First-principles data

1. Zr2Ta2WC5 (C2/m, monoclinic): r2SCAN meta-GGA volume of the unit cell 232.4 Å³, number of formula units Z 2
2. Hf2VB2 (P4/mbm, tetragonal): r2SCAN meta-GGA volume of the unit cell 132.3 Å³, number of formula units Z 2
3. MgIrH4 (P4/mmm, tetragonal): r2SCAN meta-GGA volume of the unit cell 53.52 Å³, number of atoms in the cell 6
4. BaS3 (barium trisulfide) (Aea2, orthorhombic): r2SCAN meta-GGA volume of the unit cell 457.8 Å³, number of atoms in the cell 16, volume per atom 28.61 Å³
5. Li3(CN2)(OCN) (P3m1, trigonal): r2SCAN meta-GGA volume of the unit cell 102.4 Å³, number of atoms in the cell 9
6. Cs2MgGeCl6 (Fm-3m, cubic): r2SCAN+rVV10 volume of the unit cell 1094 Å³, number of formula units Z 4
7. ZrSn2Se6 (P21/m): r2SCAN+rVV10 volume of the unit cell (36 atoms) 968.0 Å³, volume per atom 26.89 Å³
8. Hg2SnSe4 (P-42m, tetragonal): r2SCAN+rVV10 volume of the unit cell 201.1 Å³, number of formula units Z 1